Calculated properties

| Formula | Symmetry | System | Method | Result | experiment |
|---|---|---|---|---|---|
| AlTiO3I | R-3 | - | r2SCAN meta-GGA | density 3.38 g/cm³; cohesive energy 5.77 eV/atom | - |
| alpha-Li3BN2 | - | - | r2SCAN meta-GGA | density 1.78 g/cm³; energy above competing phases -200 meV/atom; cohesive energy 4.37 eV/atom | Li3BN2 (α, tetragonal, P42212): density 1.747 g/cm³ (calculated from X-ray cell) |
| Li4Cr3MoO8 | R-3m | - | HSE06 hybrid DFT | density 4.70 g/cm³; energy above competing phases 45 meV/atom | - |
| V2NaBr6 | Fdd2, orthorhombic | - | r²SCAN+U | density 3.90 g/cm³ | - |
| Cu2ZnTiSe4 | I-4 | - | r2SCAN meta-GGA | density 5.26 g/cm³; energy above competing phases 69 meV/atom; cohesive energy 3.72 eV/atom | - |
| ordered Rb0.2K0.8Cl | P4/m, tetragonal | - | r²SCAN+rVV10 | density 2.61 g/cm³; energy above competing phases 27 meV/atom; cohesive energy 3.37 eV/atom | - |
| Ti2BiNaO6 | R-3, rhombohedral | - | r2SCAN meta-GGA | density 5.12 g/cm³; energy above competing phases 39 meV/atom; cohesive energy 5.59 eV/atom | Na0.5Bi0.5TiO3 (alloy, rhombohedral perovskite, R3c): density 6.01 g/cm³ (ceramic, X-ray density, powder XRD Rietveld) |
| SnPb2F6 | P-1, triclinic | - | GGA-PBE | density 6.24 g/cm³; cohesive energy 4.10 eV/atom | - |
| K2Li2TeS | Imma | - | GGA-PBEsol | density 2.745 g/cm³; mean distance to the nearest neighbour 2.822 Å; lattice constant a 6.410 Å; lattice constant b 6.523 Å; lattice constant c 14.57 Å; mean distance from Te to its 4 nearest neighbours 2.835 Å | - |
| TmMg4Ir4 | I4/m | - | r2SCAN meta-GGA | density 11.10 g/cm³; states at Fermi level 0.635 per eV per atom | - |
| Au2S | Pn-3m, cubic | - | GGA-PBEsol | density 9.858 g/cm³ | density 11 g/cm³ (cubic, 298 K) |
| B2 RuSc | Pm-3m, cubic | - | GGA-PBEsol | density 7.634 g/cm³; mean distance to the nearest neighbour 2.743 Å; lattice constant a 3.167 Å; mean distance from the Ru site to its 8 nearest neighbours 2.743 Å | density 7.4 g/cm³ (B2), a = 3.203 Å (CsCl type) |
| AsTeCl | P63mc | - | r²SCAN+D4 | density 4.87 g/cm³; energy above competing phases 3 meV/atom | - |
| FeCuTl2O5 | P-6m2, hexagonal | - | r2SCAN meta-GGA | density 8.22 g/cm³; cohesive energy 3.95 eV/atom; states at Fermi level 0.07 per eV per atom | - |
| Li2CaC3 | I4/mmm | - | r²SCAN+rVV10 | density 2.20 g/cm³; cohesive energy 4.97 eV/atom | - |
| monoclinic ZrO2 | P21/c, monoclinic | - | r²SCAN+rVV10 | density 5.84 g/cm³; energy above competing phases -375 meV/atom; cohesive energy 7.69 eV/atom | density 5.89 g/cm³ (monoclinic, 298 K), cohesive energy 7.59 eV per atom (atomization enthalpy at 298 K, from measured heats, thermochemical cycle) |
| SrO2C2N2 | Fdd2, orthorhombic | - | GGA-PBE | density 2.65 g/cm³; energy above competing phases 108 meV/atom; cohesive energy 6.02 eV/atom | - |
| Na2(OH)2·3H2O | Cm | - | r²SCAN+rVV10 | density 1.78 g/cm³; cohesive energy 3.57 eV/atom | - |
| NbInTe2 | P-6m2, hexagonal | - | r2SCAN meta-GGA | density 6.57 g/cm³; energy above competing phases 113 meV/atom; cohesive energy 3.73 eV/atom; states at Fermi level 0.52 per eV per atom | - |
| BSb | F-43m | - | r2SCAN meta-GGA | density 6.09 g/cm³; energy above competing phases 304 meV/atom; cohesive energy 4.06 eV/atom | - |
| Zn2AuPtLa2 | Pmc21, orthorhombic | - | GGA-PBE | density 9.89 g/cm³; energy above competing phases 4 meV/atom; cohesive energy 4.00 eV/atom; states at Fermi level 0.64 per eV per atom | - |
| Zn2NpSi2 | I4/mmm, tetragonal | - | GGA-PBE | density 8.24 g/cm³; energy above competing phases 50 meV/atom; cohesive energy 3.45 eV/atom; states at Fermi level 1.09 per eV per atom | - |
| LiVO3 | C2 | - | r²SCAN+U | density 2.62 g/cm³; energy above competing phases 41 meV/atom | LiVO3 (C2/c): density 3.005 g/cm³ (single crystal, Archimedes) |
| BeB2C2 | P-4m2 | - | GGA-PBE | density 2.88 g/cm³; energy above competing phases 169 meV/atom; cohesive energy 6.34 eV/atom | - |
| Cs2Co3F12 | C2/m | - | r²SCAN+U | density 3.91 g/cm³; energy above competing phases 20 meV/atom | - |
| V2Ta2Sr3O12 | P4/mmm, tetragonal | - | r²SCAN+U | density 6.43 g/cm³; energy above competing phases 39 meV/atom; states at Fermi level 0.14 per eV per atom | - |
| Pb2TeSe | P4/mmm | - | GGA-PBEsol | density 8.351 g/cm³; mean distance to the nearest neighbour 3.135 Å; mean distance from Se to its 6 nearest neighbours 3.137 Å; mean distance from Te to its 6 nearest neighbours 3.137 Å | - |
| Co3Fe3Ge2 | P-4m2, tetragonal | - | r2SCAN meta-GGA | density 8.86 g/cm³; energy above competing phases 12 meV/atom; cohesive energy 4.65 eV/atom; states at Fermi level 0.30 per eV per atom | - |
| monoclinic ferroelectric Sn2P2S6 | - | - | r²SCAN+rVV10 | density 3.50 g/cm³; energy above competing phases -26 meV/atom; cohesive energy 3.68 eV/atom | density 3.54 g/cm³ (298 K) |
| MoTc2Ga2Ge4 | I4/mmm | no spin | r2SCAN meta-GGA | density 9.13 g/cm³; cohesive energy 4.57 eV/atom; states at Fermi level 0.061 per eV per atom | - |
| LaSeBr | P21/c, monoclinic | - | r²SCAN+rVV10 | density 5.15 g/cm³; energy above competing phases 17 meV/atom; cohesive energy 5.12 eV/atom | - |
| BiYI6 | P-31m, trigonal | - | r2SCAN meta-GGA | density 4.57 g/cm³; energy above competing phases 42 meV/atom; cohesive energy 2.79 eV/atom | - |